Computed values

Crystal; Symmetry; Method; Volume [Å³ per atom]
orthorhombic AgCuAuSn; Pmmm, No. 47; r2SCAN+rVV10; 17.1
tetragonal Ti₄Mn; I4/m, No. 87; DFT-r2SCAN; 15.6
LiAgTeCl6; P-31c; r2SCAN+rVV10; 23.8
monoclinic Rh₂Pt₈Sn; C2/m, No. 12; DFT-r2SCAN; 15.4
Rb3Na(TeO3)2; P-3m1; DFT-r2SCAN; 20.8
monoclinic ZrSi₂O₆; C2/c, No. 15; DFT-HSE06; 12.9
Cr2GaGe; P4/nmm; DFT-r2SCAN; 15.1
SnCd4S3Se2; C2/m; DFT-PBEsol; 21.5